DFT results

A15 Mo3Sn (space group Pm-3n), (110) surface, ending in half a plane of Sn over Mo
functional: r²SCAN
tensile surface stress averaged over directions: 4.7 N/m

P42/mnm TiO2(100) on P-421m AgYTe2(100)
functional: r2SCAN+rVV10 with HSE06 band edges
valence offset (film less substrate): -2.86 eV
conduction offset (film less substrate): -0.92 eV

Ba3ZnON2 (space group P4/mmm, tetragonal), Mn atom occupying a Zn lattice site
functional: r2SCAN with HSE06 band edges
remark: further charges may be stable
zero phonon line (hole capture at charge 0): 0.71 eV
relaxation energy (hole capture at charge 0): 0.33 eV
mean phonon energy (hole capture at charge 0): 29 meV
lower bound on the Huang Rhys factor (hole capture at charge 0): 11.4
classical barrier to nonradiative capture (hole capture at charge 0): 0.11 eV
emission peak if radiative (hole capture at charge 0): 0.38 eV

Ba4ZrO6 (10-11) surface (space group R-3c, rhombohedral), O termination above 2 Ba, from the bulk band edges
functional: HSE06
surface ionization energy: 3.94 eV

CrPd12Cu6 (space group R-3)
functional: r²SCAN
nearest neighbours (Pd–Cu): 2.65 Å
nearest neighbours (Pd–Pd): 2.66 Å
nearest neighbours (Cr–Pd): 2.72 Å

orthorhombic Ni3Sn2
functional: r²SCAN
elastic constant (C44): 61.5 GPa
elastic constant (C55): 59.8 GPa
elastic constant (C66): 66.7 GPa

Y3CTe2 (space group Immm, orthorhombic)
functional: r2SCAN+rVV10
states at the Fermi level per eV per atom of its element (Y 4d): 0.61
states at the Fermi level per eV per atom of its element (C 2p): 0.085
states at the Fermi level per eV per atom of its element (Te 5s): 0.004
states at the Fermi level per eV per atom of its element (Te 5p): 0.075

V6NiSb (space group Pm-3, cubic)
functional: r²SCAN
mean Bader basin volume (V): 12.0 Å³
mean Bader basin volume (Ni): 16.1 Å³
mean Bader basin volume (Sb): 22.2 Å³

K2MgSnCl6 (space group P21/c)
functional: r2SCAN+rVV10
energy above hull: 28 meV/atom
cohesive energy: 3.45 eV/atom
density: 2.70 g/cm³
formation energy with spin-orbit coupling: -1.950 eV/atom

SnTa2O6 (space group C2/c, monoclinic), Zn in an interstitial position
functional: the study of a defect (r2SCAN, against HSE06's band edges, with one trapped carrier's self-interaction removed)
defect's formation energy in mid-gap, under the growth that favours it: 1.39 eV
interstitial's formation energy in mid-gap, from its element: 0.93 eV

CoSi2/InGaP2(001)
functional: r2SCAN with HSE06 band edges
remark: this method failed a lab check: a barrier's change between two contacts on one III–V crystal; this method failed a lab check: a barrier's change between two nitrides or other such compounds on Si or Ge
electron barrier: 0.949 eV
hole barrier: 0.784 eV

orthorhombic NdCoO3 (space group Pnma), at 600 K
functional: r2SCAN+U
lattice thermal conductivity (a): 3.2 W/(m K)
lattice thermal conductivity (b): 2.9 W/(m K)
lattice thermal conductivity (c): 3.7 W/(m K)

LaRhN3 (space group Cmmm, orthorhombic)
functional: r²SCAN
states at the Fermi level: 0.19 per eV per atom

Ba5SrTe6 (space group C2/m, monoclinic)
functional: r2SCAN+rVV10
mean on site force constant (Ba): 61 N/m
mean on site force constant (Sr): 51 N/m
mean on site force constant (Te): 57 N/m

Li4Be3(PO4)3Cl sodalite
functional: r²SCAN
electronic permittivity: 2.41
ionic permittivity: 2.62
refractive index: 1.55
birefringence: 0.000
reflectance below the gap: 0.047
electronic polarisability: 19.7 Å³ per formula unit

ordered Mg0.8Zn0.2S (space group R3m, rhombohedral)
functional: SevenNet-l3i5+D3(BJ) (machine-learned potential)
lowest optical phonon at the zone centre (negative if imaginary): 44.55 cm⁻¹